TaRuAs (space group F-43m), C on the As site
functional: r2SCAN with HSE06 band edges
remark: further charges may be stable
E_ZPL (electron capture, initial charge 0): 1.00 eV
Franck-Condon shift dFC for capture of an electron by a center of charge 0: 0.30 eV
average phonon energy for electron capture in charge state 0: 22 meV
HR factor S, lower limit (e⁻ capture, charge state 0): 13.8
classical barrier for nonradiative electron capture in the 0 charge state: 0.40 eV
Eem (radiative e⁻ capture, initial charge 0): 0.70 eV

Ag(NO₃)₂ (space group P2₁/c)
functional: r2SCAN+rVV10
mean atomic volume: 12.1 Å³ per atom